When BaMg2As2 [C2/m] is calculated with DFT (PBEsol), the unit cell volume (10 atoms) is 264.2 Å³ and the volume per atom is 26.42 Å³.
When Li$_2$CdSnSe$_4$ [I$\bar{4}$2m] is calculated with DFT (PBEsol), the unit cell volume is 409.5 Å³ and the number of formula units Z is 2.
We ran EAM (force field) on AlPb [P4/mmm] and found that its unit cell volume is 49.12 Å³ and its number of formula units Z is 1.
We ran DFT (r2SCAN) on ZrVFe$_2$Ir$_2$Ga$_2$ [P$\bar{4}$m2] and found that its unit cell volume is 111.7 Å³ and its number of atoms in the cell is 8.
When CdInAsS [R3m] is calculated with DFT (r2SCAN), the unit cell volume (hexagonal axes) is 324.4 Å³, the number of formula units Z is 3 and the volume per atom is 27.03 Å³.
When Ti3C2Ge [P63/mmc] is calculated with PET-OMAD-S (machine-learned potential), the unit cell volume is 144.0 Å³ and the number of formula units Z is 2.
We ran DFT (r2SCAN) on ordered In$_{0.2}$Al$_{0.8}$N [I$\bar{4}$] and found that its unit cell volume (80 atoms) is 904.8 Å³ and its volume per atom is 11.31 Å³.
When Mg$_2$TaN$_3$ [C2/m] is calculated with DFT (PBEsol), the unit cell volume is 248.1 Å³ and the number of formula units Z is 4.
When Cr$_2$Ge$_2$O$_7$ [C2/m] is calculated with r²SCAN+U, the unit cell volume is 250.8 Å³ and the number of formula units Z is 2.
When Cd$_3$HgSSe$_3$ [Pm] is calculated with DFT (PBEsol), the unit cell volume (8 atoms) is 220.3 Å³.
We ran PET-OMat-S (machine-learned potential) on Sn$_6$Ge$_5$Si [Cm] and found that its unit cell volume (Z = 2) is 712.9 Å³ and its volume per atom is 29.71 Å³.
When TaRhZn$_2$ [P4mm] is calculated with DFT (r2SCAN), the unit cell volume (4 atoms) is 59.08 Å³ and the volume per atom is 14.77 Å³.